CaV2P2O8F2 [C2], temperature: 300, mass of: Ca, mass: 24.3
functional: Boltzmann equation in r²SCAN+U, with Ca's mass set to 24.3
mean width of the phonons, as a share of their frequency, at 300 K by the Boltzmann equation in r2SCAN+U, with one element's mass changed: 8.35 %

VFe2F6 [P42/mnm], temperature: 300, grain: 50, mass of: V, mass: 184.0
functional: Boltzmann equation in r²SCAN+U, with V's mass set to 184
mean width of the phonons, as a share of their frequency, at 300 K by the Boltzmann equation in r2SCAN+U, with one element's mass changed: 2.27 %
share of the lattice thermal conductivity that is tunnelling between modes at 300 K by the Boltzmann equation in r2SCAN+U, with one element's mass changed: 5.24 %
share of the heat-carrying phonons' scattering that is by four-phonon collisions at 300 K by the Boltzmann equation in r2SCAN+U, with one element's mass changed: 9.5 %
free path beyond which half of the heat is carried at 300 K by the Boltzmann equation in r2SCAN+U, with one element's mass changed: 38.3 nm